Q: What does LDA give for Ni2CuSn intermetallic (I4/mmm, no. 139)?
A: The unit cell volume (8 atoms) is 99.42 Å³.